Calculated properties

r²SCAN+rVV10 run on CdP₂(110) on top of BaSnF₆(11-20), coincidence cell 2 finished: W_sep = 0.258 J/m2, minimum interfacial distance = 2.49 Å, interfacial dipole = 0.119 eV
r²SCAN+rVV10 run on I-42d CuAlTe2(110) on Pm-3m Ca3BiN(110) finished: W_sep = 0.687 J/m2, minimum interfacial distance = 2.85 Å, interfacial dipole = 2.11 eV